Within PBEsol+DMFT, cubic LiRu₃C (lithium ruthenium carbide) (space group #221) is found to have an electronic heat capacity coefficient γ of 20.895 mJ/(mol K²).
hexagonal Y-Ni-Be compound YNi₃Be₂ (space group #191) was studied in r2SCAN, where its energy above hull equals 0.0 meV/atom, its cohesive energy equals 4.73 eV/atom, its states at Fermi level equals 0.44 per eV per atom, its unenhanced Sommerfeld coefficient equals 6.18 mJ/(mol K²) and its density equals 6.44 g/cm³.
Within r2SCAN, rhombohedral Sr-Sc-Ni compound SrSc₂Ni₉ (space group #166) is found to have an energy above hull of 37 meV/atom, a cohesive energy of 4.56 eV/atom, a states at Fermi level of 0.76 per eV per atom, an unenhanced Sommerfeld coefficient of 21.4 mJ/(mol K²) and a density of 7.17 g/cm³.
orthorhombic Ir-Pt compound Ir₂Pt (space group #71) was studied in PET-OMAD-S (machine-learned potential), where its lowest optical phonon at the zone centre (negative if imaginary) equals 112.9 cm⁻¹, its mean linear thermal expansion coefficient at 300 K equals 7.453 10⁻⁶/K, its mean Grüneisen parameter at 300 K equals 2.515, its heat capacity at constant pressure at 300 K equals 73.02 J/(mol K) and its entropy at 298.15 K equals 106.71 J/(mol K).
Within r2SCAN, tetragonal Nb-Cu-Zn compound Nb₂CuZn (space group #123) is found to have an energy above hull of 94 meV/atom, a cohesive energy of 4.57 eV/atom, a states at Fermi level of 0.83 per eV per atom, an unenhanced Sommerfeld coefficient of 7.84 mJ/(mol K²) and a density of 8.51 g/cm³.
Within r2SCAN, Zr6CrRu5 (space group Immm) is found to have an energy above hull of 44 meV/atom, a cohesive energy of 6.31 eV/atom, a states at Fermi level of 0.46 per eV per atom, an unenhanced Sommerfeld coefficient of 13.0 mJ/(mol K²) and a density of 8.77 g/cm³.
glassy 25.8Al₂O₃-32.7SiO₂-23.9MgO-17.6SrO (mol%) was studied in r2SCAN+rVV10 (remark: a learned potential made the glass), where its vibrational entropy at 300 K equals 1.91 k_B per atom and its zero-point energy equals 87.5 meV/atom.
Within r2SCAN+rVV10, orthorhombic TaNiTe₅ (tantalum nickel telluride) (space group #63) is found to have a vibrational entropy (50 K) of 39.2 J/(mol K), a vibrational entropy (100 K) of 110.6 J/(mol K), a vibrational entropy (200 K) of 213.5 J/(mol K), a vibrational entropy (298 K) of 280.0 J/(mol K), a vibrational entropy (600 K) of 399.7 J/(mol K) and a vibrational entropy (1000 K) of 487.9 J/(mol K).
monoclinic CuMnFeTe₃ (copper manganese iron telluride) (space group #11) was studied in r2SCAN+rVV10, where its energy above hull equals 45 meV/atom, its cohesive energy equals 3.57 eV/atom, its states at Fermi level equals 0.34 per eV per atom, its unenhanced Sommerfeld coefficient equals 4.86 mJ/(mol K²), its density equals 6.40 g/cm³ and its formation energy with spin-orbit coupling equals -0.229 eV/atom.
monoclinic Ca₂Fe₂C₃ (calcium iron carbide) (space group #12) was studied in r2SCAN, where its energy above hull equals 200 meV/atom, its cohesive energy equals 5.19 eV/atom, its states at Fermi level equals 0.31 per eV per atom, its unenhanced Sommerfeld coefficient equals 5.18 mJ/(mol K²) and its density equals 4.32 g/cm³.
Within r2SCAN+rVV10, hexagonal BaZnOTe (space group #186) is found to have a vibrational entropy (50 K) of 21.6 J/(mol K), a vibrational entropy (100 K) of 57.2 J/(mol K), a vibrational entropy (200 K) of 110.0 J/(mol K), a vibrational entropy (298 K) of 145.2 J/(mol K), a vibrational entropy (600 K) of 212.0 J/(mol K) and a vibrational entropy (1000 K) of 262.0 J/(mol K).
Within r2SCAN, TiNb3Mn8 (space group Cm) is found to have a cohesive energy of 4.19 eV/atom, a states at Fermi level of 0.68 per eV per atom, an unenhanced Sommerfeld coefficient of 19.2 mJ/(mol K²) and a density of 7.29 g/cm³.
Within PBEsol+DMFT, trigonal Hf₃NbC₂Si₂ (space group #156) is found to have an electronic heat capacity coefficient γ of 10.232 mJ/(mol K²).
orthorhombic Pd₃Te₂ (palladium telluride) (space group #63) was studied in PBEsol+DMFT, where its electronic heat capacity coefficient γ equals 8.380 mJ/(mol K²).
Within PBEsol+DMFT, hexagonal Sr-Rh-Sn compound SrRh₃Sn₂ (space group #183) is found to have an electronic heat capacity coefficient γ of 4.596 mJ/(mol K²).
tetragonal MnGeOS (space group #129) was studied in r2SCAN, where its energy above hull equals 304 meV/atom, its cohesive energy equals 4.16 eV/atom, its states at Fermi level equals 0.40 per eV per atom, its unenhanced Sommerfeld coefficient equals 3.72 mJ/(mol K²) and its density equals 4.45 g/cm³.
CdFe2SiP (space group I4mm) was studied in PBEsol+DMFT, where its electronic heat capacity coefficient γ equals 18.705 mJ/(mol K²).
Within r2SCAN+U, FeCr2O4 (space group I41/amd) is found to have a vibrational entropy (50 K) of 4.2 J/(mol K), a vibrational entropy (100 K) of 20.3 J/(mol K), a vibrational entropy (200 K) of 65.1 J/(mol K), a vibrational entropy (298 K) of 109.9 J/(mol K), a vibrational entropy (600 K) of 212.1 J/(mol K) and a vibrational entropy (1000 K) of 296.8 J/(mol K). As measured, FeCr2O4 (chromite, cubic, Fd-3m) has a standard entropy of 34.9 cal/(mol K) (298 K).
Within r2SCAN, orthorhombic Mg-Au-Ga compound Mg₆AuGa₅ (space group #65) is found to have an energy above hull of 49 meV/atom, a cohesive energy of 2.53 eV/atom, a states at Fermi level of 0.30 per eV per atom, an unenhanced Sommerfeld coefficient of 8.4 mJ/(mol K²), a density of 5.21 g/cm³ and a formation energy with spin-orbit coupling of -0.205 eV/atom.
tetragonal Sr-Nb-Pt compound SrNb₂Pt₂ (space group #139) was studied in PBEsol+DMFT, where its electronic heat capacity coefficient γ equals 13.340 mJ/(mol K²).
Within r2SCAN, orthorhombic ZnZr₆N₄ (zinc zirconium nitride) (space group #63) is found to have an energy above hull of 18 meV/atom, a cohesive energy of 6.49 eV/atom, a states at Fermi level of 0.34 per eV per atom, an unenhanced Sommerfeld coefficient of 8.9 mJ/(mol K²) and a density of 7.07 g/cm³.
tetragonal Ca₂ScPt₇P₃ (calcium scandium platinum phosphide) (space group #119) (element: P) was studied in r2SCAN, harmonic, where its ratio of the lowest phonon gap's upper edge to its lower (1 if there is no gap) by r2SCAN equals 1.05, its zero-point energy by r2SCAN equals 33.7 meV per atom, its vibrational entropy at 298 K by r2SCAN equals 432 J/(mol K), its mean frequency of P's vibrations by r2SCAN equals 324 cm⁻¹, its mean force constant of P by r2SCAN equals 201 N/m and its root-mean-square displacement of P along one axis at 0 K by r2SCAN equals 0.044 Å.
Within r2SCAN, rhombohedral Sc-Ni-Cu-Ga compound Sc₄NiCu₂Ga (space group #166) is found to have an energy above hull of 5 meV/atom, a cohesive energy of 4.35 eV/atom, a states at Fermi level of 0.71 per eV per atom, an unenhanced Sommerfeld coefficient of 13.36 mJ/(mol K²) and a density of 5.30 g/cm³.
Within r2SCAN+U, cubic MnF₃ (manganese(III) fluoride) (space group #221) is found to have an energy above hull of 23 meV/atom, a states at Fermi level of 0.13 per eV per atom, an unenhanced Sommerfeld coefficient of 1.20 mJ/(mol K²) and a density of 3.29 g/cm³. As measured, MnF3 (triclinic, distorted rhombohedral, P-1) has a density of 3.66 g/cm³ (powder, X-ray diffraction).
Within r2SCAN+rVV10, La8Ir3AsTe4 (space group R-3m) is found to have an energy above hull of 33 meV/atom, a cohesive energy of 5.78 eV/atom, a states at Fermi level of 0.57 per eV per atom, an unenhanced Sommerfeld coefficient of 21.6 mJ/(mol K²), a density of 7.72 g/cm³ and a formation energy with spin-orbit coupling of -1.408 eV/atom.
Within r2SCAN, tetragonal Y₂Ru₅SiB₂ (space group #127) is found to have an energy above hull of 40 meV/atom, a cohesive energy of 6.24 eV/atom, a states at Fermi level of 0.71 per eV per atom, an unenhanced Sommerfeld coefficient of 16.8 mJ/(mol K²) and a density of 8.90 g/cm³.
Within r2SCAN, Zr3Zn3N (space group Fd-3m) is found to have an energy above hull of 0.0 meV/atom, a cohesive energy of 4.60 eV/atom, a states at Fermi level of 0.54 per eV per atom, an unenhanced Sommerfeld coefficient of 8.89 mJ/(mol K²) and a density of 7.29 g/cm³.
Within r2SCAN, rhombohedral Pd-Zn compound Pd₂Zn₃ (space group #166) is found to have an energy above hull of 41 meV/atom, a cohesive energy of 2.99 eV/atom, a states at Fermi level of 0.18 per eV per atom, an unenhanced Sommerfeld coefficient of 2.15 mJ/(mol K²) and a density of 9.67 g/cm³.
tetragonal Y-Ni-Zn compound Y₇Ni₂Zn (space group #127) was studied in r2SCAN, where its energy above hull equals 17 meV/atom, its cohesive energy equals 4.19 eV/atom, its states at Fermi level equals 1.10 per eV per atom, its unenhanced Sommerfeld coefficient equals 26.0 mJ/(mol K²) and its density equals 5.21 g/cm³.
Within r2SCAN+rVV10, trigonal HfSeS (space group #156) is found to have an isochoric heat capacity (50 K) of 21.6 J/(mol K), an isochoric heat capacity (100 K) of 45.0 J/(mol K), an isochoric heat capacity (200 K) of 64.2 J/(mol K), an isochoric heat capacity (298 K) of 69.6 J/(mol K), an isochoric heat capacity (600 K) of 73.5 J/(mol K) and an isochoric heat capacity (1000 K) of 74.4 J/(mol K).
Within r2SCAN, orthorhombic Zn-Ga-Sn compound Zn₃Ga₆Sn (space group #36) is found to have an energy above hull of 112 meV/atom, a cohesive energy of 2.36 eV/atom, a states at Fermi level of 0.33 per eV per atom, an unenhanced Sommerfeld coefficient of 7.7 mJ/(mol K²), a density of 6.50 g/cm³ and a formation energy with spin-orbit coupling of 0.113 eV/atom.
Within r2SCAN, monoclinic Ba₃Ni₂P₄ (barium nickel phosphide) (space group #12) is found to have an energy above hull of 108 meV/atom, a cohesive energy of 4.15 eV/atom, a states at Fermi level of 0.42 per eV per atom, an unenhanced Sommerfeld coefficient of 8.82 mJ/(mol K²) and a density of 5.03 g/cm³.